Simulation summary

Calculations on CsZnNpSe3 (Cmcm) with r²SCAN+rVV10 yield an average electron effective mass of 0.55 m₀. With r²SCAN+rVV10, we obtain for K<sub>4</sub>ZnAs<sub>2</sub> (#166) a highest phonon frequency ω<sub>max</sub> of 346 cm-1, a highest Γ-point LO phonon wavenumber of 346 cm-1, an average phonon frequency ⟨ω⟩ of 111 cm-1, a T<sub>D</sub> derived from the average phonon frequency of 214 K, a largest phonon band gap of 109 cm-1 and a zero-point energy correction of 20.7 meV atom⁻¹. With r²SCAN+rVV10, we obtain for Ga2SeS (Pnma) an incompressibility of 33 GPa. Calculations on YCoIr (#74) with r²SCAN+SOC yield a spin part of the magnetisation of 0.40 T. With r²SCAN+U, we obtain for LiMo6Cl13 (P-1) a zz component of the Li electric-field-gradient tensor in its principal axis system of 0.018 ×10²¹ V/m², a Li-site field-gradient asymmetry parameter of 0.46, a size of the Li NMR quadrupolar coupling C<sub>Q</sub> of 0.018 MHz and a highest-frequency Li NQR line of 0.009 MHz. In experiments on unstrained Ta2O5 (phase not stated), the refractive index is 2.24 (single crystal, at 514.5 nm). With HSE06+BSE, we obtain for Ta2O5 (Pmmn) (-3% biaxial strain in the (001) plane) a ground-state direct-exciton binding energy of 0.958 eV, a first bright exciton energy E<sub>X</sub> of 4.346 eV and a RI at 589 nm (incl. excitons) of 2.131. Calculations on InTi<sub>3</sub>N<sub>2</sub> (#194) with r2SCAN yield a shear modulus of 119 GPa and a modulus of elasticity of 293 GPa. With r2SCAN, we obtain for Cs2AgMgF6 (P4/mmm) a zz component of the Cs electric-field-gradient tensor in its principal axis system of 2.64 ×10²¹ V/m², a Cs-site field-gradient asymmetry parameter of 0.00, a size of the Cs NMR quadrupolar coupling C<sub>Q</sub> of 0.219 MHz, a highest-frequency Cs NQR line of 0.047 MHz, a zz component of the Ag electric-field-gradient tensor in its principal axis system of -16.8 ×10²¹ V/m² and an Ag-site field-gradient asymmetry parameter of 0.00. With r²SCAN+rVV10, we obtain for C<sub>7</sub>H<sub>3</sub>F<sub>2</sub>As (#11) (pressure: 4 GPa) an average electron effective mass of 1.84 m₀. Calculations on Sr<sub>2</sub>Ag<sub>2</sub>Sn (#127) with r2SCAN yield a d<sub>NN</sub>(Ag–Ag) of 2.73 Å, a NN Sr–Ag separation of 3.13 Å and a NN Ag–Sn separation of 3.21 Å. With r²SCAN+SOC, we obtain for Pb<sub>2</sub>Te<sub>3</sub> (#15) (remark: The undoped crystal's own electrons and holes change the coefficient by 10 μV/K or more up to 10¹⁸ per cm³ at 300 K, up to 10¹⁹ at 600 K and up to 10²⁰ at 900 K, and the second set's often at heavier doping and lower temperature too. Those values hang on the gap, and on giving electrons and holes the same relaxation time. r2SCAN usually makes a gap too narrow. HSE06 gives these bands a gap of 0.42 eV) a Seebeck coefficient α without doping (third most conductive axis, T = 300 K) of -304 μV K⁻¹, a Seebeck coefficient α without doping (third most conductive axis, T = 600 K) of -127 μV K⁻¹ and a Seebeck coefficient α without doping (third most conductive axis, T = 900 K) of -58 μV K⁻¹. With r²SCAN+rVV10, we obtain for Cs<sub>2</sub>NaScP<sub>2</sub> (#72) a one-dimensional rms displacement of Cs atoms at 0 K of 0.049 Å, a one-dimensional rms displacement of Na atoms at 0 K of 0.070 Å, a one-dimensional rms displacement of Sc atoms at 0 K of 0.047 Å and a one-dimensional rms displacement of P atoms at 0 K of 0.057 Å. With PBE+U, we obtain for K3ScCo2O6 (Pnnm) a net spin moment of 0.0 μB/atom. With r2SCAN, we obtain for Ti<sub>2</sub>CN (#123) an incompressibility of 282 GPa. Calculations on Ca<sub>2</sub>MnV<sub>2</sub>O<sub>8</sub>·2H<sub>2</sub>O (#2) with r²SCAN+U shifted to the HSE06 gap yield an energy at which direct absorption first reaches 1 per micrometre of 3.67 eV, a calculated E<sub>onset</sub> − E<sub>g</sub> of 0.16 eV, an energy at which direct absorption first reaches 10 per micrometre of 3.77 eV, an absorption coefficient at 589 nm from direct transitions of 0.00 per μm and an ideal solar cell efficiency for a 0.5 μm thick absorber with direct absorption only of 0.6 %. Calculations on Tl(IO3)3 (R-3) with r²SCAN+rVV10 yield a Pugh's ductility index (B/G) of 2.42, a longitudinal wave velocity of 3.16 km/s, a transverse elastic wave velocity v<sub>t</sub> of 1.63 km/s, a Debye sound velocity v<sub>D</sub> of 1.83 km/s, a Debye temperature (Θ<sub>D</sub>) of 220 K and a κ<sub>ph</sub>,min of 0.58 W/(m K). With r2SCAN, we obtain for Mg<sub>3</sub>IrCu<sub>2</sub> (#164) a volume of 15 Å^3/atom. With r2SCAN, we obtain for In<sub>4</sub>Sn<sub>3</sub> (#166) a ρλ figure of merit along the worst transport axis of 11.3 ×10⁻¹⁶ Ω m². With r2SCAN, we obtain for ScInTe<sub>3</sub> (#11) a lowest optical-branch frequency at the BZ center (negative for an imaginary mode) of 24.33 cm-1. With r2SCAN, we obtain for the Sn<sub>3</sub>Ta/a-HfO<sub>2</sub> interface (remark: a learned potential made the glass) a workfunction of the detached gate metal of 4.31 eV and a work of separation with slabs frozen at the interface geometry of 0.597 J/m². Calculations on electrons in Ag4SiO4 (P42/n) with r²SCAN+SOC (remark: The undoped crystal's own electrons and holes change the coefficient by 10 μV/K or more up to 10¹⁸ per cm³ at 900 K, and the second set's often at heavier doping and lower temperature too. Those values hang on the gap, and on giving electrons and holes the same relaxation time. r2SCAN usually makes a gap too narrow. HSE06 gives these bands a gap of 1.84 eV) yield a thermopower S with 1e+18 carriers/cm³ at 600 K of -564 μV K⁻¹, a thermopower S with 1e+19 carriers/cm³ at 600 K of -367 μV K⁻¹, a thermopower S with 1e+20 carriers/cm³ at 600 K of -180 μV K⁻¹ and a thermopower S with 1e+21 carriers/cm³ at 600 K of -54 μV K⁻¹. Calculations on Ni3RuIr3 (P63/m) with r2SCAN yield a Ni 3d orbital occupancy per atom of 8.8, a centre of gravity of the occupied Ni 3d states with respect to the Fermi energy of -2.12 eV, a Ru 4d orbital occupancy per atom of 7.2, a centre of gravity of the occupied Ru 4d states with respect to the Fermi energy of -3.77 eV, an Ir 5d orbital occupancy per atom of 7.9 and a centre of gravity of the occupied Ir 5d states with respect to the Fermi energy of -3.93 eV. Calculations on In<sub>6</sub>NP<sub>3</sub>As<sub>2</sub> (#6) with HSE06 (remark: doubtful: it includes the strain energy of another functional's geometry) yield an enthalpy of formation of -0.2 eV per atom. With r²SCAN with HSE06 band edges, we obtain for a Mg atom occupying an Al lattice site in GaAl<sub>3</sub>P<sub>4</sub> (#215) (Δμ at the growth limit of lowest defect ΔH<sub>f</sub>) (remark: further charges may be stable) a formation energy for E<sub>F</sub> in the middle of the band gap of 0.71 eV.